Computed values

Within r2SCAN meta-GGA, Al2AsP (P-4m2) is found to have an occupied P 3p band centre relative to the VBM of -2.67 eV. SrLaAgSeS2 (Cmcm) was studied in r²SCAN+rVV10, where its occupied Se 4p band centre relative to the VBM equals -2.09 eV, its occupation n_3p per S atom equals 5.0 and its occupied S 3p band centre relative to the VBM equals -1.85 eV. CdSnAsP (Cc) was studied in r²SCAN+rVV10, where its occupied As 4s band centre relative to the VBM equals -10.71 eV, its occupation n_4p per As atom equals 4.0, its occupied As 4p band centre relative to the VBM equals -2.50 eV, its occupation n_3p per P atom equals 4.1 and its occupied P 3p band centre relative to the VBM equals -2.77 eV. Within r2SCAN meta-GGA, Cu2GeS3 (copper germanium sulfide) (Cmc21) is found to have an occupied S 3p band centre relative to the VBM of -4.47 eV.